DFT results

Calculations on Ir2 Pd1 Zr1 [P4/mmm] with r²SCAN yield a real part of the dielectric constant at a wavelength of 633 nm of 8.9 and an imaginary relative permittivity (2nk) at 633 nm of 20. Calculations on Hf1 P1 Sb1 Ti1 [P-3m1] with r²SCAN yield a real part of the dielectric constant at a wavelength of 633 nm of 4.8 and an imaginary relative permittivity (2nk) at 633 nm of 17. Calculations on Ge2 Mn3 V2 [R3m] with r²SCAN yield a real part of the dielectric constant at a wavelength of 633 nm of 11 and an imaginary relative permittivity (2nk) at 633 nm of 23. With r²SCAN, we obtain for Al2 Pd1 Y3 [P4/mmm] a real part of the dielectric constant at a wavelength of 633 nm of -0.70 and an imaginary relative permittivity (2nk) at 633 nm of 24. With r²SCAN, we obtain for Ag1 Co1 Zr4 [P4/mcc] a real part of the dielectric constant at a wavelength of 633 nm of -6.3 and an imaginary relative permittivity (2nk) at 633 nm of 18. With r²SCAN, we obtain for Al3 Sc2 Zn4 [Cmce] a real part of the dielectric constant at a wavelength of 633 nm of -4.6 and an imaginary relative permittivity (2nk) at 633 nm of 24. Calculations on spinel NiCo2S4 with r²SCAN yield a real part of the dielectric constant at a wavelength of 633 nm of 6.7 and an imaginary relative permittivity (2nk) at 633 nm of 20. With r²SCAN, we obtain for Ga1 Pt1 Rh1 Zn1 [Pmmm] a real part of the dielectric constant at a wavelength of 633 nm of -2.3 and an imaginary relative permittivity (2nk) at 633 nm of 17. Calculations on Bi12 Pt4 Sr1 [Im-3] with r²SCAN+rVV10 yield a real part of the dielectric constant at a wavelength of 633 nm of -6.4 and an imaginary relative permittivity (2nk) at 633 nm of 24. With r²SCAN, we obtain for Au4 Ba1 Pt2 [I4/mmm] a real part of the dielectric constant at a wavelength of 633 nm of 0.51 and an imaginary relative permittivity (2nk) at 633 nm of 17.